DFT results

LaIrAl (Pnma); r2SCAN; volume of the conventional unit cell: 251.4 Å³; number of formula units Z: 4
ScInN2 (P-4m2); rSCAN; cell volume V: 60.01 Å³; number of formula units Z: 1
CdN6 (P2_1/c); PET-OMat-S+D3(BJ) (machine-learned potential); cell volume (28 atoms): 429.1 Å³
ScGa3In2N6 (Pm); PBEsol; volume of the conventional unit cell (Z = 1): 130.2 Å³